Calculated properties

Task: estimate the r2SCAN+rVV10 shifted to the HSE06 gap result for BaPbSe2 (Pmm2).
Answer: refractive index for 589 nm light polarised parallel to the a-axis 3.74, index of refraction along b at a wavelength of 589 nm 4.15 and refractive index for 589 nm light polarised parallel to the c-axis 3.40

Task: estimate the r2SCAN+rVV10 shifted to the HSE06 gap result for CuAsCl (R-3m).
Answer: n_⊥c (λ = 589 nm) 2.58 and refractive index for 589 nm light polarised parallel to the c-axis 3.31

Task: estimate the r2SCAN shifted to the HSE06 gap result for LiBiCu2F8 (I422).
Answer: n_⊥c (λ = 589 nm) 1.61 and refractive index for 589 nm light polarised parallel to the c-axis 1.65

Q: What does r2SCAN+rVV10 shifted to the HSE06 gap give for C4H9ClO2S (P21/c)?
A: The refractive index for 589 nm light polarised parallel to the a-axis is 1.62, the index of refraction at 589 nm for light polarized perpendicular to the ab-plane is 1.70 and the index of refraction along b at a wavelength of 589 nm is 1.70.

Task: estimate the r2SCAN+rVV10 shifted to the HSE06 gap result for C16H14N4O2 (P-1).
Answer: refractive index for 589 nm light polarised at an angle of 33° to the a-axis 1.79, n (λ = 589 nm, E at 40° to c) 2.12 and 589 nm refractive index along an indicatrix axis inclined at 40° to b 2.38

Task: estimate the r2SCAN shifted to the HSE06 gap result for AgIn(HPO4)2 (P21/c).
Answer: refractive index for 589 nm light polarised at an angle of 40° to the a-axis 1.67, index of refraction along b at a wavelength of 589 nm 1.68 and n (λ = 589 nm, E at 45° to c) 1.68

Task: estimate the r2SCAN shifted to the HSE06 gap + spin-orbit coupling result for Cs3Bi2F9 (P321).
Answer: n_⊥c (λ = 589 nm) 1.58 and refractive index for 589 nm light polarised parallel to the c-axis 1.56

Task: estimate the r2SCAN+rVV10 shifted to the HSE06 gap result for K3PaSe8 (I-42m).
Answer: n_⊥c (λ = 589 nm) 2.61 and refractive index for 589 nm light polarised parallel to the c-axis 3.12

Task: estimate the r2SCAN shifted to the HSE06 gap result for Li3Mg2OsO6 (C2/m).
Answer: n (λ = 589 nm, E nearly ⊥ ab) 2.01, refractive index for 589 nm light polarised at an angle of 3° to the a-axis 2.10 and index of refraction along b at a wavelength of 589 nm 2.14

Task: estimate the r2SCAN shifted to the HSE06 gap + spin-orbit coupling result for Ba2PbUS6 (C2/m).
Answer: refractive index for 589 nm light polarised at an angle of 17° to the a-axis 3.35, n (λ = 589 nm, E at 52° to c) 3.41 and index of refraction along b at a wavelength of 589 nm 3.46

Task: estimate the r2SCAN shifted to the HSE06 gap result for alpha-strontium germanate.
Answer: index of refraction along b at a wavelength of 589 nm 1.67, refractive index for 589 nm light polarised parallel to the a-axis 1.67 and index of refraction at 589 nm for light polarized perpendicular to the ab-plane 1.75

Task: estimate the r2SCAN shifted to the HSE06 gap result for SnP3O9 (P312).
Answer: n_⊥c (λ = 589 nm) 1.56 and refractive index for 589 nm light polarised parallel to the c-axis 1.62

Q: What does r2SCAN shifted to the HSE06 gap give for KPuO3Cl (P21/m)?
A: The refractive index for 589 nm light polarised parallel to the a-axis is 1.96, the n (λ = 589 nm, E nearly ⊥ ab) is 1.98 and the refractive index at 589 nm nearly normal to the ac plane is 2.14.

Q: What does r2SCAN+U shifted to the HSE06 gap give for FrFeF3 (C2/m)?
A: The index of refraction along b at a wavelength of 589 nm is 1.62, the refractive index for 589 nm light polarised at an angle of 10° to the a-axis is 1.62 and the n (λ = 589 nm, E at 38° to c) is 1.64.

Q: What does r2SCAN shifted to the HSE06 gap give for Yb2(CN2)3 (R-3c)?
A: The n_⊥c (λ = 589 nm) is 1.83 and the refractive index for 589 nm light polarised parallel to the c-axis is 2.46.

Task: estimate the r2SCAN+rVV10 shifted to the HSE06 gap result for SrCaAg2Sb2 (P-3m1).
Answer: n_⊥c (λ = 589 nm) 4.65 and refractive index for 589 nm light polarised parallel to the c-axis 4.76

Task: estimate the r2SCAN shifted to the HSE06 gap result for Sr3(BH4)3(BO3) (Cmc21).
Answer: refractive index for 589 nm light polarised parallel to the a-axis 1.64, index of refraction along b at a wavelength of 589 nm 1.63 and refractive index for 589 nm light polarised parallel to the c-axis 1.63

Task: estimate the r2SCAN shifted to the HSE06 gap result for Mg9Ge5 (R-3).
Answer: n_⊥c (λ = 589 nm) 5.59 and refractive index for 589 nm light polarised parallel to the c-axis 5.43

Task: estimate the r2SCAN+rVV10 shifted to the HSE06 gap result for HfHTeBr (R3m).
Answer: n_⊥c (λ = 589 nm) 3.46 and refractive index for 589 nm light polarised parallel to the c-axis 2.90

Q: What does r2SCAN shifted to the HSE06 gap give for KTl2ZnF5 (Immm)?
A: The refractive index for 589 nm light polarised parallel to the a-axis is 1.84, the index of refraction along b at a wavelength of 589 nm is 1.82 and the refractive index for 589 nm light polarised parallel to the c-axis is 1.78.

Q: What does r2SCAN+rVV10 shifted to the HSE06 gap give for KAcSeS (R3m)?
A: The n_⊥c (λ = 589 nm) is 2.26 and the refractive index for 589 nm light polarised parallel to the c-axis is 2.14.

Q: What does r2SCAN shifted to the HSE06 gap give for SrVO2(PO4) (P21/c)?
A: The n (λ = 589 nm, E at 39° to c) is 1.88, the refractive index for 589 nm light polarised at an angle of 40° to the a-axis is 1.97 and the index of refraction along b at a wavelength of 589 nm is 2.02.

Q: What does r2SCAN+rVV10 shifted to the HSE06 gap give for YSc3Te6 (P21/m)?
A: The index of refraction along b at a wavelength of 589 nm is 3.98, the refractive index for 589 nm light polarised at an angle of 47° to the a-axis is 4.06 and the n (λ = 589 nm, E at 27° to c) is 4.59.

Q: What does r2SCAN+U shifted to the HSE06 gap give for Li4NiPtO6 (C2)?
A: The index of refraction at 589 nm for light polarized perpendicular to the ab-plane is 2.54, the index of refraction along b at a wavelength of 589 nm is 2.92 and the refractive index for 589 nm light polarised parallel to the a-axis is 2.97.

Q: What does r2SCAN shifted to the HSE06 gap give for AgZn3GaS5 (P1)?
A: The 589 nm refractive index along an indicatrix axis inclined at 32° to b is 2.44, the n (λ = 589 nm, E at 51° to c) is 2.44 and the refractive index for 589 nm light polarised at an angle of 4° to the a-axis is 2.46.

Task: estimate the r2SCAN+rVV10 shifted to the HSE06 gap result for C2H5N2Cl (Cmc21).
Answer: refractive index for 589 nm light polarised parallel to the a-axis 1.60, index of refraction along b at a wavelength of 589 nm 1.79 and refractive index for 589 nm light polarised parallel to the c-axis 1.57

Task: estimate the r2SCAN+U shifted to the HSE06 gap result for Ba3Fe2RhO9 (P63mc).
Answer: n_⊥c (λ = 589 nm) 3.08 and refractive index for 589 nm light polarised parallel to the c-axis 2.72

Q: What does r2SCAN shifted to the HSE06 gap give for KSr2PuO6 (P21/c)?
A: The n (λ = 589 nm, E at 5° to c) is 2.06, the index of refraction along b at a wavelength of 589 nm is 2.07 and the 589 nm index of refraction with vibration direction approximately normal to (100) is 2.09.

Task: estimate the r2SCAN shifted to the HSE06 gap result for KOH·H2O (P21/c).
Answer: index of refraction along b at a wavelength of 589 nm 1.49, refractive index n at 589 nm for polarisation normal to (100) 1.50 and refractive index for 589 nm light polarised parallel to the c-axis 1.53

Q: What does r2SCAN+rVV10 shifted to the HSE06 gap give for PuBr2Cl5 (C2/m)?
A: The index of refraction along b at a wavelength of 589 nm is 2.09, the refractive index n at 589 nm for polarisation normal to (100) is 2.27 and the refractive index for 589 nm light polarised parallel to the c-axis is 3.11.

Task: estimate the r2SCAN+rVV10 shifted to the HSE06 gap result for Na2AgCeBr8 (P-1).
Answer: n (λ = 589 nm, E at 35° to c) 2.04, 589 nm refractive index along an indicatrix axis inclined at 37° to b 2.41 and 589 nm index of refraction with vibration direction approximately normal to (100) 3.03

Task: estimate the r2SCAN shifted to the HSE06 gap result for Rb3Co2H9 (P63/mmc).
Answer: n_⊥c (λ = 589 nm) 1.66 and refractive index for 589 nm light polarised parallel to the c-axis 1.77